Computed values

formula	symmetry	method	HSE06 direct–fundamental gap difference including SOC [eV]	E_g(HSE06) − E_g(HSE06+SOC) [eV]
CsK₂As₇P₄	P1̄	HSE06 with spin-orbit coupling	0.15	0.00
Zn₃As₂	P4₂/nmc	HSE06 with spin-orbit coupling	0.00	0.08
Tl₂CdSiTe₄	I4̄2m	HSE06 with spin-orbit coupling	0.00	0.23
Tl₂Se₂S	Cmc2₁	HSE06 with spin-orbit coupling	0.33	0.08
Al2AsP	I-42d	HSE06 with spin-orbit coupling	0.00	0.06
HgZnSiTe₄	I4̄	HSE06 with spin-orbit coupling	0.00	0.29